First-principles data

formula & symmetry & method & result \\
\hline
Al2VO4(PO4) & P-4, no. 81 & r2SCAN & volume of the conventional unit cell 205.1 Å³; number of formula units Z 1 \\
BaSrAgBi & F-43m, no. 216 & r2SCAN & volume of the unit cell (16 atoms) 558.4 Å³; volume per atom 34.90 Å³ \\
TaMo2VSi4 & Pmm2, no. 25 & r2SCAN & cell volume V (8 atoms) 116.6 Å³ \\
PS2 & C2, no. 5 & SCAN+rVV10 & volume of the unit cell (Z = 8) 553.9 Å³; volume per atom 23.08 Å³ \\
γ-trititanium pentoxide & - & GFN1-xTB (tight binding) & volume of the unit cell (32 atoms) 303.2 Å³ \\
PbSn3O8 & Cmmm, no. 65 & SevenNet-0 (machine-learned potential) & volume of the unit cell (Z = 2) 314.2 Å³ \\
SnP & R-3m & BEEF-vdW & unit cell volume (hexagonal axes, Z = 6) 344.8 Å³ \\
ZnSc4As4S & R3m, no. 160 & PET-OMAD-S (machine-learned potential) & cell volume (hexagonal axes, 30 atoms) 777.9 Å³ \\